Li5Au5Ge2 (space group R-3m)
functional: DFT-r2SCAN
reflectance (λ = 450 nm): 46 %
reflectance (λ = 550 nm): 51 %
reflectance (λ = 633 nm): 60 %
reflectance (λ = 650 nm): 60 %